{"compound": "F₂Mn", "space_group": "P4₂/nmc", "method": "r²SCAN+U", "hole mass (in the ab plane) [m_e]": 8.4, "hole mass (along c) [m_e]": 6.7}
{"compound": "Bi₂CsCuS₄", "space_group": "Cmc2₁", "method": "r²SCAN+rVV10", "hole mass (along c) [m_e]": 0.96, "hole mass (along a) [m_e]": 1.6, "hole mass (along b) [m_e]": 7.4}
{"compound": "Br₄CsInK₂", "space_group": "P2/m", "method": "r²SCAN+rVV10", "hole mass (at 7° from the normal to the ab plane) [m_e]": 1.6, "hole mass (along b) [m_e]": 6.2, "hole mass (at 7° from a) [m_e]": 10}
{"compound": "GdO₆SbTi", "space_group": "P312", "method": "r²SCAN", "hole mass (in the ab plane) [m_e]": 8.1, "hole mass (along c) [m_e]": 1.9}